Simulation summary

At the r2SCAN level, CaRu2GeC (Cmcm) shows an electronic density of states at the Fermi level N(EF) of 0.71 per eV per atom.
At the r2SCAN level, tetragonal SnCu2Sc2 (P4/mbm, no. 127) shows a small-sphere absorption in water over the 400–700 nm range of 16 μm²/μm³ and a small-sphere absorption in water over the 700–1350 nm range of 4.6 μm²/μm³.
According to PBEsol, with HSE06's band energies, cubic beryllium telluride (F-43m, no. 216) has a hole transport relaxation time τh of 160 fs, a μh (best axis, full matrix elements) of 780 cm²/Vs, a magnitude of the thermoelectric power α for hole doping of 10¹⁸ cm⁻³ within that model of 370 μV K⁻¹, a hole density-of-states effective mass (HSE06 bands) of 0.60 mₑ, an electron mobility weighted by the density-of-states effective mass to the power 3/2 of 530 cm²/Vs and a p-type weighted mobility μp(md*/m0)^(3/2) of 360 cm²/Vs.
At the PBEsol level, hexagonal Mg2Ba2Sb2O (P6_3/mmc, no. 194) shows a single-crystal elastic constant C13 of 24.96 GPa, a single-crystal elastic constant C33 of 66.93 GPa, a single-crystal elastic constant C44 of 35.01 GPa, a ν (Hill average) of 0.246, a longitudinal wave speed cL in a polycrystal of 4.011 km s⁻¹ and a shear sound speed (polycrystalline) of 2.327 km s⁻¹.
At the r2SCAN level, a neutral Ta antisite on the Fe site (TaFe) in rhombohedral TaFeMg2O6 (R3, no. 146) (40-atom cell) (remark: not the ground state) shows a net μ_spin per cell of 13 μB and a largest local magnetic moment (spin contribution) of 3.659 μB.
According to r2SCAN+U shifted to the HSE06 gap, cubic UGaBa2O6 (Fm-3m, no. 225) has a direct absorption onset at α = 10 μm⁻¹ of 5.51 eV, a direct absorption coefficient at 589 nm of 0.00 per μm and a photovoltaic efficiency limit of a 0.5 μm film from direct optical transitions of 0.0 %.
According to r2SCAN+SOC, monoclinic AgAsOSe (P2_1, no. 4) has a valence-band spin splitting of 14 meV, a spin-splitting parameter α of the valence band of 0.14 eV Å, a magnitude of the conduction-band spin splitting of 7 meV and a conduction-band spin-splitting constant α of 0.17 eV Å.
At the r2SCAN+U+rVV10 shifted to the HSE06 gap level, rhombohedral CrZn2CsBr8 (R-3, no. 148) shows a computed onset energy in excess of the band gap Eg of 0.07 eV, a direct absorption onset at α = 10 μm⁻¹ of 3.13 eV, a direct absorption coefficient at 589 nm of 0.00 per μm and a photovoltaic efficiency limit of a 0.5 μm film from direct optical transitions of 13.3 %.